{"formula": "Li3Lu3Mo2O12", "sg": "Ia-3d", "case": "(100) surface", "xc": "r²SCAN+U", "surface energy γ [J m-2]": 1.13}
{"formula": "marcasite chromium diantimonide", "case": "(110) slab, Sb termination above Sb and 2 Cr", "xc": "r²SCAN", "surface energy γ [J m-2]": 1.05}
{"formula": "AlCa2PN4", "sg": "Pmmn, #59", "case": "(001) slab", "xc": "r²SCAN", "surface energy γ [J m-2]": 1.09}
{"formula": "Ba2O", "sg": "P4/nmm, #129", "case": "(100) slab, thickness t = 7.6 Å", "xc": "PET-MAD-S 1.6 (machine-learned potential)", "surface energy γ [J m-2]": 0.29}
{"formula": "Sc2Zr3Ge4", "sg": "P41212", "case": "(210) surface", "xc": "r²SCAN", "surface energy γ [J m-2]": 1.59}
{"formula": "Bi2CaO4", "sg": "C2/m, #12", "case": "(20-1) slab, BiO termination above O", "xc": "r²SCAN", "surface energy γ [J m-2]": 0.41}
{"formula": "Bi2K", "sg": "Fd-3m, #227", "case": "(110) slab", "xc": "r²SCAN", "surface energy γ [J m-2]": 0.27}
{"formula": "ZnCu2GeTe2S2", "sg": "Pmn21, #31", "case": "(120) slab", "xc": "r²SCAN", "surface energy γ [J m-2]": 0.23}
{"formula": "YFe2Ge2", "sg": "I4/mmm", "case": "(100) surface, 7.9 Å film", "xc": "optB88-vdW", "remark": "doubtful: it includes the strain energy of another functional's geometry", "surface energy γ [J m-2]": 1.76}
{"formula": "ZnYMgCa", "sg": "P4mm, #99", "case": "(110) slab, thickness t = 12.6 Å", "xc": "PET-OMAD-S (machine-learned potential)", "surface energy γ [J m-2]": 0.76}
{"formula": "TiRu3Al2", "sg": "Cmmm", "case": "(010) surface, 12.7 Å film", "xc": "PET-MAD-S 1.6 (machine-learned potential)", "surface energy γ [J m-2]": 2.30}
{"formula": "AlZr4C3", "sg": "P63/mmc, #194", "case": "(10-10) slab", "xc": "r²SCAN", "surface energy γ [J m-2]": 1.91}
{"formula": "Sr7PdGa16Te16Se16", "sg": "C2", "case": "(31-1) surface", "xc": "r²SCAN", "surface energy γ [J m-2]": 0.34}
{"formula": "Ir3S8", "sg": "R-3, #148", "case": "(10-11) slab", "xc": "r²SCAN+rVV10", "surface energy γ [J m-2]": 1.17}
{"formula": "In4Y3Ca", "sg": "R-3m, #166", "case": "(12-38) slab", "xc": "r²SCAN+rVV10", "surface energy γ [J m-2]": 1.10}
{"formula": "MnCH3PO3·H2O", "sg": "Pnma", "case": "(100) surface", "xc": "r²SCAN+rVV10", "surface energy γ [J m-2]": 0.08}
{"formula": "Cu4ScP2", "sg": "R-3m, #166", "case": "(11-20) slab, thickness t = 5.9 Å", "xc": "MACE-MPA-0 (machine-learned potential)", "surface energy γ [J m-2]": 0.97}
{"formula": "AlHg2AgTe4", "sg": "I-42m, #121", "case": "(101) slab", "xc": "r²SCAN+rVV10", "remark": "perhaps lowered by a distortion", "surface energy γ [J m-2]": 0.33}
{"formula": "ordered Sn0.8Ge0.2", "sg": "Imma, #74", "case": "(015) slab", "xc": "r²SCAN", "surface energy γ [J m-2]": 0.75}
{"formula": "Pb2SSe", "sg": "I41/amd", "case": "(110) surface, 6.4 Å film", "xc": "PET-MAD-S 1.6 (machine-learned potential)", "surface energy γ [J m-2]": 0.62}
{"formula": "hexagonal GaYO3", "sg": "P63cm, #185", "case": "(10-10) slab, O termination above YGaO, O and GaYO3", "xc": "r²SCAN", "surface energy γ [J m-2]": 1.11}
{"formula": "BiMg2N", "sg": "P63/mmc, #194", "case": "(10-12) slab", "xc": "r²SCAN", "remark": "perhaps lowered by a distortion", "surface energy γ [J m-2]": 0.80}
{"formula": "NiHf4As", "sg": "I422, #97", "case": "(101) slab, spin-paired calculation", "xc": "r²SCAN", "surface energy γ [J m-2]": 1.98}
{"formula": "ZnKAs", "sg": "P63/mmc, #194", "case": "(11-20) slab, ZnKAs termination above ZnKAs", "xc": "r²SCAN+rVV10", "surface energy γ [J m-2]": 0.66}